Computed values

Task: estimate the hybrid DFT (HSE06) result for a substitutional Te impurity at the Br site (site 2 of 2) in KTl$_{2}$Br$_{3}$ in C2/m, monoclinic (1 of 15 replaced).
Answer: substitution energy E$_{sub}$ 2.5 eV

Task: estimate the MACE-MPA-0 (machine-learned potential) result for a substitutional P impurity at the Te site (next to 1 Cd, 1 Pb and 4 Sn) in Pb$_{2}$CdSnTe$_{4}$ in P4mm, tetragonal (1 of 16 replaced).
Answer: substitution energy E$_{sub}$ 1.3 eV

Q: What does DFT (r2SCAN) give for a substitutional Sb impurity at the Si site in monoclinic Pt$_{3}$Si (1 of 8 replaced)?
A: The substitution energy E$_{sub}$ is 1.9 eV.

Q: What does DFT-PBEsol give for a substitutional Ag impurity at the Pt site in SrPtH$_{4}$ in Immm, orthorhombic (1 of 6 replaced)?
A: The substitution energy E$_{sub}$ is 2.9 eV.

Q: What does DFT (r2SCAN) give for a substitutional Ti impurity at the Y site (3-fold site) in Y$_{3}$InN$_{2}$ in P6$_{3}$/mmc, hexagonal (1 of 18 replaced)?
A: The substitution energy E$_{sub}$ is 0.6 eV.

Task: estimate the DFT-PBEsol result for a substitutional Ga impurity at the Si site in V$_{6}$RhSi in Pm-3, cubic (1 of 4 replaced).
Answer: substitution energy E$_{sub}$ 0.9 eV

Q: What does DFT (r2SCAN) give for Y substituting for V in VRh3 in Pm-3m (1 in 8)?
A: The substitution energy E$_{sub}$ is -0.2 eV.

Q: What does DFT-PBEsol give for a substitutional O impurity at the N site in Ti$_{5}$C$_{4}$N in R-3m, rhombohedral (1 of 4 replaced)?
A: The substitution energy E$_{sub}$ is -1.8 eV.